Crystal & Space group & Case & Functional & Remark & Result \\
\hline
TeSeO$_4$ & Cc & - & r2SCAN & - & upper bound on the polarization switching barrier 276 meV atom⁻¹; upper limit on the depth of the polar energy well 260 meV atom⁻¹; energy difference ΔE (non-polar reference minus polar structure) 260 meV atom⁻¹ \\
Y$_3$Sb$_2$Bi & P$\bar{3}$m1 & - & PBEsol & - & electronic DOS in a window of about ±0.4 eV centered on the Fermi energy 0.173 states/eV per atom \\
Cu$_2$SiTe$_3$ & Cc & elements: metals & r2SCAN & another defect is cheaper & formation energy E$_f$ of the most favorable swap defect between two different elements 1.28 eV \\
Au$_2$GaTa$_2$Se$_4$ & P3m1 & - & r2SCAN+rVV10 & - & absolute value of the spin moment μ$_S$ at the Ta site (SOC included) 0.23 Bohr magnetons \\